Simulation summary

| crystal | symmetry | functional | result |
|---|---|---|---|
| Ca2Rh4Ga3Sn | P-4m2 | r2SCAN meta-GGA | states at Fermi level with spin-orbit coupling 0.47 per eV per atom |
| HfSnSe4 | P2/m | r2SCAN+rVV10 | states at Fermi level with spin-orbit coupling 0.14 per eV per atom |
| ordered HfIn0.5Al0.5 | P4/mmm | r2SCAN meta-GGA | states at Fermi level with spin-orbit coupling 0.61 per eV per atom |
| Sc3Ru2Sn | P4/mmm | r2SCAN meta-GGA | states at Fermi level with spin-orbit coupling 0.35 per eV per atom |
| Sr2NiIrGe2 | Ibam | r2SCAN+rVV10 | states at Fermi level with spin-orbit coupling 0.44 per eV per atom |
| Ba6NiPdAu2 | R3 | r2SCAN meta-GGA | states at Fermi level with spin-orbit coupling 0.49 per eV per atom |
| Sc2HfFe | Pnma | r2SCAN meta-GGA | states at Fermi level with spin-orbit coupling 0.75 per eV per atom; cohesive energy with spin-orbit coupling 4.60 eV/atom |
| TiPtZn | P-3m1 | r2SCAN meta-GGA | states at Fermi level with spin-orbit coupling 0.31 per eV per atom; cohesive energy with spin-orbit coupling 4.52 eV/atom |
| La2Co2Sn2C | C2/m | r2SCAN meta-GGA | states at Fermi level with spin-orbit coupling 0.57 per eV per atom |
| Mn3Pd3Au2 | Cmmm | r2SCAN meta-GGA | states at Fermi level with spin-orbit coupling 0.21 per eV per atom |
| CaGaSn | P3m1 | r2SCAN meta-GGA | states at Fermi level with spin-orbit coupling 0.34 per eV per atom |
| YPtAl3 | P21/m | r2SCAN meta-GGA | states at Fermi level with spin-orbit coupling 0.36 per eV per atom; cohesive energy with spin-orbit coupling 4.87 eV/atom |
| Ba2SrAu3 | P-3m1 | r2SCAN meta-GGA | states at Fermi level with spin-orbit coupling 0.72 per eV per atom |
| WCr4 | I4/m | r2SCAN meta-GGA | states at Fermi level with spin-orbit coupling 0.20 per eV per atom; cohesive energy with spin-orbit coupling 4.18 eV/atom |
| CaAu6In | Pm-3 | r2SCAN meta-GGA | states at Fermi level with spin-orbit coupling 0.29 per eV per atom |
| V2IrB2 | Pnnm | r2SCAN meta-GGA | states at Fermi level with spin-orbit coupling 0.49 per eV per atom; cohesive energy with spin-orbit coupling 6.36 eV/atom |
| Pd4BiAs3 | Imm2 | r2SCAN meta-GGA | states at Fermi level with spin-orbit coupling 0.43 per eV per atom |
| Sc2RhIrAl4 | Amm2 | r2SCAN meta-GGA | states at Fermi level with spin-orbit coupling 0.57 per eV per atom; cohesive energy with spin-orbit coupling 5.14 eV/atom |
| ZrPt2 | I4/mmm | r2SCAN meta-GGA | states at Fermi level with spin-orbit coupling 0.59 per eV per atom; cohesive energy with spin-orbit coupling 6.33 eV/atom |
| BaMgSn3 | I-4m2 | r2SCAN meta-GGA | states at Fermi level with spin-orbit coupling 0.26 per eV per atom |
| ZrPd6Te | P4/mmm | r2SCAN meta-GGA | states at Fermi level with spin-orbit coupling 0.53 per eV per atom |
| Sn3Ge2Te6 | R-3m | r2SCAN+rVV10 | states at Fermi level with spin-orbit coupling 0.43 per eV per atom |
| HfCo4B4 | P42/n | r2SCAN meta-GGA | states at Fermi level with spin-orbit coupling 0.20 per eV per atom; cohesive energy with spin-orbit coupling 5.91 eV/atom |
| TaGeSi | P4/nmm | r2SCAN meta-GGA | states at Fermi level with spin-orbit coupling 0.41 per eV per atom |